Calculations on La2O2(SO4) (I-42m) (element: O) with r2SCAN yield a mean screening shift of O 1s of 2.26 eV.